Calculated properties

| Compound | Symmetry | Theory | Result |
|---|---|---|---|
| Mo1 Zn1 | I4/mmm | PBEsol | unit cell volume 233.1 Å³; number of formula units Z 8 |
| As1 Te1 | Fm-3m | HSE06 | unit cell volume (Z = 4) 200.1 Å³ |
| Pb4SnSe2Te3 | I4mm | GFN1-xTB (tight binding) | unit cell volume (Z = 2) 549.4 Å³ |
| Cs4 Sb2 Zn1 | R-3m | r2SCAN | unit cell volume (hexagonal axes) 1122 Å³; number of atoms in the cell 21 |
| F6 Nb1 Sr1 | Fm-3m | SCAN+rVV10 | unit cell volume (32 atoms) 670.2 Å³ |
| Pb2Be2SSe3 | P3m1 | PET-OMAD-S (machine-learned potential) | unit cell volume 193.5 Å³; number of atoms in the cell 8; volume per atom 24.19 Å³ |
| ThNbC2 | R-3m | r2SCAN+rVV10 | unit cell volume (hexagonal axes, Z = 3) 173.9 Å³ |
| ordered AlP0.5As0.5 | R3m | PBE | unit cell volume (hexagonal axes, 12 atoms) 265.9 Å³ |